{"formula": "TiZnF₆", "sg": "R-3", "xc": "r²SCAN", "Zn RMS displacement per axis at 0 K [Å]": 0.043, "Ti RMS displacement per axis at 0 K [Å]": 0.041, "F RMS displacement per axis at 0 K [Å]": 0.067}
{"formula": "VRb₃Te₃Se", "sg": "R3m", "xc": "r2SCAN+rVV10", "E_above_hull [meV per atom]": 70, "cohesive energy (E_coh) [eV atom⁻¹]": 3.18, "crystal density [g/cm^3]": 4.08, "energy of formation including the spin-orbit interaction [eV atom⁻¹]": -0.967}
{"formula": "Ir₇Zr", "sg": "Fm-3m", "xc": "r²SCAN", "wavelength of the reflectance dip [nm]": 450, "reflectance at the dip [%]": 59}
{"formula": "Y6NiBr10", "sg": "P-1", "xc": "r2SCAN+rVV10", "E_above_hull [meV per atom]": 0.0, "cohesive energy (E_coh) [eV atom⁻¹]": 4.49, "crystal density [g/cm^3]": 4.50}
{"formula": "Bi₈Ag₃Sr₄", "sg": "P-4m2", "xc": "r2SCAN+rVV10", "spectral width of the hyperbolic regime [eV]": 0.00, "mean imaginary dielectric constant ε₂ due to interband transitions at wavelengths of 800 to 2500 nm": 34}
{"formula": "Ca₁₁C₂N₁₀", "sg": "P4₂/mnm", "xc": "r2SCAN + spin-orbit coupling", "VB spin splitting [meV]": 0.00, "valence-band spin-splitting constant [eV Å]": 0.00, "CB spin splitting [meV]": 0.00, "linear spin-splitting coefficient of the conduction band [eV Å]": 0.00}
{"formula": "Ga2TeS4", "sg": "I4/m", "case": "S 2p core level, reference: 2H-TaS2, in space group 194", "xc": "r²SCAN", "binding energy relative to the valence band maximum [eV]": 161.32, "BE shift [eV]": 0.51, "core-level shift in the initial-state approximation [eV]": 0.14, "final-state contribution to the core-level shift [eV]": 0.37}
{"formula": "Au₄Cu₅Rh", "sg": "P4/mmm", "xc": "r²SCAN", "total magnetic moment per atom [μ_B/atom]": 0.0}
{"formula": "Rh3Co2", "sg": "Cmmm", "xc": "AM05", "density of states N(E) averaged over approximately E_F ± 0.2 eV [states/eV per atom]": 1.350, "electron spin polarization in an energy window around E_F [%]": 4.84, "highest spin moment of any atom [Bohr magnetons]": 1.719}
{"formula": "V₄TiSi₃", "sg": "I4/mcm", "xc": "r²SCAN", "average Bader charge of Ti [e]": 0.97, "average Bader charge of V [e]": 0.75, "average Bader charge of Si [e]": -1.32}
{"formula": "AgAuO2", "sg": "P21/c", "case": "electrons", "xc": "r2SCAN + spin-orbit coupling", "remark": "The undoped crystal's own electrons and holes change the coefficient by 10 μV/K or more up to 10¹⁹ per cm³ at 900 K, and the second set's often at heavier doping and lower temperature too. Those values hang on the gap, and on giving electrons and holes the same relaxation time. r2SCAN usually makes a gap too narrow. HSE06 gives these bands a gap of 1.85 eV", "peak thermoelectric power factor per relaxation time at room temperature [×10¹⁰ W/(m K² s)]": 12, "peak thermoelectric power factor per relaxation time at 600 K [×10¹⁰ W/(m K² s)]": 31, "peak thermoelectric power factor per relaxation time at 900 K [×10¹⁰ W/(m K² s)]": 48}
{"formula": "La2SnSb", "sg": "Cmcm", "case": "(010) surface", "xc": "r²SCAN", "surface energy [J m⁻²]": 0.6}
{"formula": "SrNaAs", "sg": "P-62m", "xc": "r²SCAN", "NLO coefficient d_powder [pm/V]": 12.8, "max. d_SHG (all polarizations parallel) [pm/V]": 18.5, "Miller coefficient [pm/V]": 0.052}
{"formula": "GaCu₄Ba₂Ge₃", "sg": "P-4m2", "xc": "r²SCAN", "shortest Cu–Ge bond length [Å]": 2.51, "shortest Cu–Ga bond length [Å]": 2.54, "shortest Ba–Ge bond length [Å]": 3.37}
{"formula": "Cd₃Cs₂Te₄", "sg": "Ibam", "xc": "r2SCAN+rVV10", "E_above_hull [meV per atom]": 0.0, "cohesive energy (E_coh) [eV atom⁻¹]": 2.60, "crystal density [g/cm^3]": 5.42, "energy of formation including the spin-orbit interaction [eV atom⁻¹]": -0.866, "measured": "Cd3Cs2Te4 (phase not stated): density 5.54 g/cm³"}
{"formula": "Ga₂Pd₆Mn", "sg": "C2/m", "xc": "r²SCAN", "shortest Mn–Pd bond length [Å]": 2.56, "shortest Pd–Ga bond length [Å]": 2.58}
{"formula": "Co2Ni5Pt5", "sg": "C2/m", "xc": "r²SCAN", "second-order elastic constant C44 [GPa]": 123, "second-order elastic constant C55 [GPa]": 107, "second-order elastic constant C66 [GPa]": 141, "second-order elastic constant C15 [GPa]": 3.2, "second-order elastic constant C25 [GPa]": -2.2, "second-order elastic constant C35 [GPa]": 2.9}
{"formula": "Ti₅Ba₆OS₁₅", "sg": "C222₁", "xc": "r²SCAN", "wavenumber of the highest-lying longitudinal polar phonon [cm-1]": 693}
{"formula": "ordered Ga₄.₅In₁.₅N", "sg": "P-3m1", "xc": "HISS", "atomic volume [Å³/atom]": 18}
{"formula": "Ca2PtCu2", "sg": "Immm", "xc": "r²SCAN", "plasma frequency [eV]": 5.09, "root-mean-square Fermi velocity [×10⁵ m/s]": 6.73, "ρ_0λ product [×10⁻¹⁶ Ω m²]": 13.2, "minimum plasma energy ħω_p [eV]": 4.04, "plasma frequency along the direction where it is highest [eV]": 6.13, "ρ × λ (best axis) [×10⁻¹⁶ Ω m²]": 9.46}
{"formula": "NdCrS3", "sg": "Pnma", "xc": "r2SCAN and PBEsol+U", "vibrational frequency with the highest IR intensity [cm-1]": 243, "integrated IR intensity (strongest peak) [km/mol]": 483, "total integrated IR intensity [km/mol]": 2233, "wavenumber of the highest-lying longitudinal polar phonon [cm-1]": 380}
{"formula": "Pd₅Sr₆O₁₅", "sg": "C2", "case": "O vacancy (VO), 4c (0.14, 0.85, 0.85)", "xc": "r2SCAN with HSE06 band edges", "reorganization energy for electron capture by the q = +1 defect [eV]": 0.45, "average vibrational quantum for electron capture by a centre of charge +1 [meV]": 56, "free-to-bound emission linewidth at room temperature (electron capture in charge state +1) [eV]": 0.42}
{"formula": "MnP-type WP", "sg": "Pnma", "case": "Br substituting for P, 1 in 16", "xc": "HSE06", "density of states N(E) averaged over approximately E_F ± 0.4 eV [states/eV per atom]": 0.369}
{"formula": "K₂ZrI₆O₁₈", "sg": "R-3", "xc": "r²SCAN", "K RMS displacement per axis at 0 K [Å]": 0.066, "Zr RMS displacement per axis at 0 K [Å]": 0.037, "I RMS displacement per axis at 0 K [Å]": 0.037, "O RMS displacement per axis at 0 K [Å]": 0.067}